First-principles data

| compound | symmetry | functional | volume [Å^3/atom] |
|---|---|---|---|
| rhombohedral In2NP | R3m | DFT (r2SCAN) | 20.4 |